Simulation summary

cubic Y$_{3}$IrS$_{6}$ (Ia$\bar{3}$, no. 206) by r2SCAN meta-GGA -> conventional cell volume 1862 Å³, number of formula units Z 8
L12 ErPt$_{3}$ by vdW-DF2 -> volume of the unit cell 76.20 Å³, number of formula units Z 1
tetragonal SiPd (I$\bar{4}$m2, no. 119) by MACE-MPA-0 (machine-learned potential) -> conventional cell volume (Z = 2) 61.96 Å³
CuSb2 (Pnnm) by AM05 -> unit cell volume (Z = 2) 134.8 Å³
orthorhombic Mg$_{3}$B$_{5}$C (Amm2, no. 38) by PET-OMAD-S (machine-learned potential) -> unit cell volume 163.4 Å³, number of atoms in the cell 18
trigonal Hg$_{2}$Zn$_{4}$Se$_{3}$Te$_{3}$ (P3m1, no. 156) by SevenNet-l3i5 (machine-learned potential) -> cell volume (Z = 1) 346.7 Å³
FeNi6Ga (P4/mmm) by r2SCAN meta-GGA -> unit cell volume 87.76 Å³, number of atoms in the cell 8, volume per atom 10.97 Å³
trigonal Mo3ReS5Se3 (No. 156) by PBE+D3(BJ) -> unit cell volume 217.7 Å³, number of formula units Z 1
FeTaO4 (I-4m2) by PET-OMat-S (machine-learned potential) -> cell volume 153.6 Å³, number of formula units Z 2
tetragonal YNiHgGe$_{2}$ (I$\bar{4}$m2, no. 119) by DFT-LDA -> unit cell volume 175.4 Å³, number of formula units Z 2
tetragonal CsRbBr$_{2}$ (P4/mmm, no. 123) by PET-MAD-S 1.6+D3(BJ) (machine-learned potential) -> unit cell volume 147.0 Å³, number of formula units Z 1, volume per atom 36.75 Å³
B2 RhAl by DFT (PBEsol) -> cell volume V 26.27 Å³, number of formula units Z 1
BaAgBiS3 (P21/m) by PET-MAD-S 1.6 (machine-learned potential) -> unit cell volume (12 atoms) 317.4 Å³, volume per atom 26.45 Å³
rhombohedral InWAs$_{3}$ (R$\bar{3}$c, no. 167) by DFT (PBEsol) -> volume of the conventional unit cell (hexagonal axes, Z = 6) 637.9 Å³, volume per atom 21.26 Å³
hexagonal GaC (P6/mmm, no. 191) by r²SCAN+rVV10 -> unit cell volume 54.20 Å³, number of atoms in the cell 4
tetragonal Cs$_{2}$NaLi$_{4}$SbTe$_{2}$ (I4/mmm, no. 139) by HSE06+D3 -> cell volume (Z = 2) 523.6 Å³
tetragonal CaRu$_{2}$P$_{2}$ (I4/mmm, no. 139) by DFT (PBEsol) -> unit cell volume (Z = 2) 156.5 Å³
trigonal CdO (P3m1, no. 156) by HSE06 hybrid DFT -> unit cell volume 196.0 Å³, number of atoms in the cell 12
tetragonal LaLuScCu3 (No. 139) by HISS -> volume of the conventional unit cell 494.6 Å³, number of formula units Z 4, volume per atom 20.61 Å³
trigonal Ga$_{4}$Te$_{2}$SeS (P3m1, no. 156) by PBE+D3(BJ) -> conventional cell volume 211.6 Å³, number of formula units Z 1, volume per atom 26.45 Å³
tetragonal Ni$_{4}$FePt$_{3}$ (I4/mmm, no. 139) by DFT (PBEsol) -> unit cell volume (Z = 2) 199.3 Å³, volume per atom 12.45 Å³
monoclinic HfNb$_{3}$S$_{8}$ (P2/m, no. 10) by PBE+D3(BJ) -> unit cell volume (12 atoms) 227.4 Å³
monoclinic CsBaBi$_{2}$Nb$_{3}$O$_{12}$ (Cm, no. 8) by r2SCAN meta-GGA -> volume of the unit cell (38 atoms) 606.1 Å³
trigonal Ni$_{2}$In$_{3}$ (P$\bar{3}$m1, no. 164) by PET-OMat-S (machine-learned potential) -> cell volume V (5 atoms) 90.91 Å³
orthorhombic CsOsTeO$_{6}$ (Imma, no. 74) by r2SCAN meta-GGA -> conventional cell volume (36 atoms) 531.7 Å³
tetragonal TaVIr$_{2}$Ge$_{2}$ (I$\bar{4}$2d, no. 122) by r2SCAN meta-GGA -> volume of the unit cell (Z = 4) 409.4 Å³, volume per atom 17.06 Å³
orthorhombic LaIrO (Cmcm, no. 63) by r2SCAN meta-GGA -> cell volume V (Z = 4) 237.4 Å³, volume per atom 19.78 Å³
trigonal Zr$_{6}$N (P$\bar{3}$1m, no. 162) by r2SCAN meta-GGA -> cell volume (Z = 1) 145.0 Å³, volume per atom 20.71 Å³
EuZn (P4/mmm) by LDA+U -> unit cell volume (Z = 1) 48.93 Å³
trigonal FeGa$_{2}$F$_{9}$ (P$\bar{3}$m1, no. 164) by r²SCAN+U -> unit-cell volume 163.9 Å³, number of formula units Z 1, volume per atom 13.66 Å³
RbAgNi4Se4 (P4/mmm) by r²SCAN+rVV10 -> unit cell volume (10 atoms) 188.6 Å³
tetragonal La$_{8}$Bi$_{5}$Te (I$\bar{4}$, no. 82) by r²SCAN+rVV10 -> conventional cell volume (28 atoms) 941.6 Å³, volume per atom 33.63 Å³